1. orthorhombic Al4GaTi (Cmc2_1, #36): r²SCAN worst-axis ρ_0λ 19.8 ×10⁻¹⁶ Ω m²
2. tetragonal As3AuNi4Y2 (P-4m2, #115): r²SCAN N(E_F) with SOC 0.55 per eV per atom
3. rhombohedral Al3Mg2S8V (R-3m, #166): r²SCAN net magnetization 0.0 μB per atom
4. monoclinic As2S3(010) covered by cubic LaS(100): r²SCAN+rVV10 with HSE06 band edges (remark: this method failed a lab check: a barrier's change between two metals on one substrate) electron Schottky barrier 1.58 eV, hole Schottky barrier 1.12 eV
5. trigonal cuprous phosphate (P-3m1, #164): r²SCAN Fröhlich α (electrons) 3.18, E_b (electron polaron) 108 meV, conduction-band polaron mass 1.9 mₑ, hole Fröhlich coupling constant 5.89, average LO phonon energy 33 meV
6. SrLaCu3 (Cmcm): r²SCAN shear modulus 11.5 GPa, Young's modulus E 30.6 GPa, lateral contraction ratio ν 0.33, volumetric mass density 5.72 g/cm^3, bulk modulus B 28.1 GPa, universal anisotropy index (5G_V/G_R + K_V/K_R − 6) 1.2
7. CsNdO2 (P63/mmc), (0001) surface, ending in half a plane of Cs over O, from the bulk band edges: r²SCAN (remark: 4f levels left out) surface ionization potential (IP) 2.2 eV
8. film of hexagonal GaN(10-10) on monoclinic AlNbO4(001): r²SCAN+rVV10 work per unit area to separate the interface into two free surfaces 1.24 J/m², closest atomic contact across the interface 1.96 Å, interface dipole potential step ΔV 0.509 eV
9. CaLa2Y (R3m): r²SCAN net magnetization 0.0 μB per atom
10. orthorhombic In6Sc5Y (Immm, #71), (001) face, terminated by Sc2In2 over Sc2In2: r²SCAN E_vac − E_F 3.8 eV
11. tetragonal As4Pd4Ti3 (I-42m, #121): r²SCAN number of electrons in occupied 4p states per As atom 3.9, occupied As 4p band center relative to the valence band maximum -3.23 eV
12. orthorhombic AgLaZn3 (Cmcm, #63): r²SCAN reflectance at a wavelength of 450 nm 56 %, reflectance at a wavelength of 550 nm 61 %, reflectance at a wavelength of 633 nm 58 %, reflectance at a wavelength of 650 nm 60 %